NaLiMo2O2Br2F8 (P-1), (1-10) surface by r²SCAN+rVV10 -> surface energy 0.2 J/m²
Si2 Ta3 (P4/mbm, no. 127) by DFT (r2SCAN) -> unscreened plasma energy of free electrons 4.22 eV, least unscreened plasma energy over polarisations 2.99 eV, lowest plasmon 21.29 eV, plasmonic quality −ε1/ε2 at 633 nm 0.02, sunlight absorbed by an opaque piece 42 %, daylight through a 10 nm film 22 %
CaYbAsCl (R3m) by r²SCAN+rVV10 -> reflectance (450 nm) 24 %, reflectance (550 nm) 23 %, reflectance (633 nm) 20 %, reflectance (650 nm) 19 %
Cu3 La1 O7 Sr2 (Pmmm, no. 47) by DFT (r2SCAN) -> elastic constant (C11) 217 GPa, elastic constant (C12) 115 GPa, elastic constant (C13) 74.4 GPa, elastic constant (C22) 248 GPa, elastic constant (C23) 74.0 GPa, elastic constant (C33) 216 GPa
TlAgBi2SnSe5 (R3m) by r²SCAN+rVV10 -> density 7.66 g/cm³, energy above competing phases 13 meV/atom, cohesive energy 3.18 eV/atom
Ba2 Ga1 Li1 O4 (P2₁/m, no. 11) by DFT (r2SCAN) -> hole mass (along b) 0.94 m_e, hole mass (at 2° from a) 7.4 m_e, hole mass (at 2° from the normal to the ab plane) 48 m_e
bcc Li(111) grown on L12 Ni₃Si(111) by r²SCAN+rVV10 -> work of separation 2.24 J/m², shortest distance across 2.39 Å, contact potential -2.27 eV
U3O8 (Cmcm) by PBEsol+U+SOC -> largest spin moment on one atom 0.777 μB, largest orbital moment on one atom, in size 1.357 μB
Mg3MoN4 (Pmn21) by r²SCAN shifted to the HSE06 gap -> refractive index at long wavelengths 2.28, electronic permittivity 5.20, refractive index at 589 nm 2.37, birefringence at long wavelengths 0.028, birefringence at 589 nm 0.032, Abbe number 19
R-3m PtCoO2(0001) on P21/c Ba2TiO4(001) by r²SCAN+rVV10 (remark: this method failed a lab check: work of separation) -> work of separation 1.45 J/m²
Y6Mg5In (Cmmm) by DFT (r2SCAN) -> mean Bader basin volume (Y) 22.5 Å³, mean Bader basin volume (Mg) 29.8 Å³, mean Bader basin volume (In) 44.8 Å³
CeHf7O16 (P1) by hybrid DFT (HSE06) -> density 9.94 g/cm³, energy above competing phases 44 meV/atom